DFT-r2SCAN predicts that CaRhSi₃ (I4mm) has a conventional cell volume (10 atoms) of 171.2 Å³.
DFT-r2SCAN gives HfTi₂TaNbC₅ (Cm) a cell volume V (Z = 2) of 220.8 Å³ and a volume per atom of 11.04 Å³.
PBE+D3(BJ) gives W3PtS2Se6 (P3m1) a volume of the conventional unit cell of 232.2 Å³ and a number of formula units Z of 1.
DFT-r2SCAN gives Mn₃Sn (Fm3̄m) a unit-cell volume of 261.4 Å³ and a number of formula units Z of 4.
DFT-r2SCAN predicts that Cs3Rb2NpF9 (P-3m1) has a unit-cell volume of 381.1 Å³, a number of atoms in the cell of 15 and a volume per atom of 25.41 Å³.
DFT-PBE predicts that ZrSi₂O₆ (C2) has a cell volume V of 294.2 Å³ and a number of atoms in the cell of 18.
DFT-PBEsol gives Sn₃SiO₈ (Immm) a unit cell volume of 265.9 Å³ and a number of formula units Z of 2.
DFT-PBEsol gives VMoN (P31m) a unit cell volume (9 atoms) of 99.84 Å³.
DFT-PBEsol predicts that ordered Ga₁.₅Al₀.₅O₃ (Cmc2₁) has a unit cell volume of 417.8 Å³, a number of atoms in the cell of 40 and a volume per atom of 10.44 Å³.
Stillinger-Weber (force field) gives Cd₅HgS₅Se (Cm) a volume of the unit cell (24 atoms) of 608.4 Å³.
DFT-HSE06 predicts that Cd₄GeS₅ (I4/mmm) has a unit cell volume (Z = 2) of 403.6 Å³.
MEAM (force field) gives cubic titanium monocarbide a cell volume of 86.35 Å³ and a number of formula units Z of 4.